Simulation summary

r2SCAN+rVV10 predicts that SrAg4Ga2 (space group #139) has a total magnetic moment of 0.00 μB/formula unit.
HSE predicts that SnB2VO6 (space group #148) (remark: other calculations of this phase find no net moment) has a total magnetic moment of 1.0 μB/formula unit.
r²SCAN gives NaCuNb2S4 (space group #186) a total magnetic moment of 0.00 μB/formula unit.
r²SCAN gives CaYCuAs2 (space group #186) a total magnetic moment of 0.00 μB/formula unit.